DFT results

PbSi₅ in C2/m
functional: PET-OMAD-S (machine-learned potential)
cell volume per atom: 22.7 Å³ per atom